Q: What does PBEsol give for Si₆Ti₂Zr (C222, no. 21)?
A: The Debye temperature Θ_D from the average sound velocity is 671.8 K.

Task: estimate the r2SCAN result for monoclinic Cu₂GeS₃.
Answer: shear elastic modulus 37.0 GPa, Young's modulus (Y) 96.5 GPa, transverse contraction ratio 0.30, crystal density 4.48 g cm⁻³, bulk modulus B 82.1 GPa and universal elastic anisotropy (A_U) 0.80
When it is measured, the density is 4.36 g/cm³.

Task: estimate the r2SCAN result for Bi2MgTiO6 (P1).
Answer: number of electrons in occupied 6s states per Bi atom 1.7, band center ε_6s − E_VBM of occupied Bi states -8.18 eV, number of electrons in occupied 6p states per Bi atom 1.4, band center ε_6p − E_VBM of occupied Bi states -3.39 eV, number of electrons in occupied 3d states per Ti atom 2.0 and band center ε_3d − E_VBM of occupied Ti states -3.03 eV

Q: What does r2SCAN give for Ba₂F₇Y (P2₁/c, no. 14) (at 300 kelvin)?
A: The frequency ω at which the normalized cumulative κ_L reaches 50% is 38 cm-1 and the frequency ω at which the normalized cumulative κ_L reaches 90% is 113 cm-1.

Task: estimate the r2SCAN result for Co₄Ga₉Ti₁₁ (Cmmm, no. 65).
Answer: spontaneous magnetization 0.048 T and spin polarization P at the Fermi energy 20 %

Task: estimate the r2SCAN result for a (100) slab of Ir₄Si₅ (P2₁/m, no. 11) (Si-terminated, with IrSi beneath).
Answer: Δz of surface Si (positive away from the slab center) -0.43 angstrom

Q: What does r2SCAN give for AuCoZr₃ (C2/m, no. 12)?
A: The L* (CIELAB colour) is 81, the a* value is 0.00, the yellowness (b*) is 6 and the CIELAB chroma is 6.

Task: estimate the PBE result for C₃Cr₇ (Pnma, no. 62).
Answer: spin contribution to the Cr magnetic moment 0.00 μ_B

Task: estimate the r2SCAN result for Al₂Na₂Se₃ (C2/m, no. 12).
Answer: enthalpy of formation -1.12 eV per atom

Q: What does r2SCAN give for BaSn₂Zn₂ (P4/nmm, no. 129)?
A: The crystal density is 6.56 g cm⁻³.
In experiments on it, the density is 6.63 g/cm³ (CaBe2Ge2 type, measured density).

Q: What does r2SCAN+rVV10 give for P21/c La2SiO5(010) on F-43m InSb(110)?
A: The work of separation is 0.74 J m-2, the shortest distance across the interface is 2.19 angstrom and the interfacial dipole energy is -1.33 eV.

Q: What does r2SCAN+rVV10 give for Br₅InTl₂ (I4mm, no. 107)?
A: The electron effective mass in the ab plane is 0.49 mₑ and the electron mass parallel to the c-axis is 0.70 mₑ.

Task: estimate the r2SCAN result for N₃O₁₃Ta₇ (R3m, no. 160).
Answer: electron self-trapping energy 0.44 eV, self-trapped electron level depth 1.11 eV and self-trapping energy E_ST of an electron polaron on a metal or metalloid atom 0.44 eV

Task: estimate the r2SCAN result for a Sn(Zr) center in zirconium-oxygen glass (33.3 at.% Zr and 66.7 at.% O) (site-averaged) (remark: the same calculation in HSE06 failed its lab check; a learned potential made the glass).
Answer: (+/0) defect level above the top of the valence band 0.19 eV, (0/−) defect level above the top of the valence band 3.56 eV, (−/2−) defect level above the top of the valence band 2.45 eV and (0/2−) defect level above the top of the valence band 3.00 eV

Q: What does r2SCAN+U give for MgO₇P₂V (P1̄, no. 2)?
A: The number of electrons in occupied 3d states per V atom is 3.4, the band center ε_3d − E_VBM of occupied V states is -0.69 eV, the number of electrons in occupied 3p states per P atom is 0.9, the band center ε_3p − E_VBM of occupied P states is -7.95 eV, the number of electrons in occupied 2p states per O atom is 4.9 and the band center ε_2p − E_VBM of occupied O states is -5.70 eV.

Q: What does r2SCAN+rVV10 with HSE06 band edges give for SiS₂ (010) (Ibam) on a BaTiO₃ (100) (P4mm) substrate?
A: The valence band offset of SiS₂ with respect to BaTiO₃ is -0.52 eV and the conduction band offset of SiS₂ with respect to BaTiO₃ is 0.08 eV.